crystal, symmetry, functional, surface energy per unit area [J/m²]
BaHfV₂O₈(001) surface, "C2/m, No. 12", r2SCAN meta-GGA, 0.63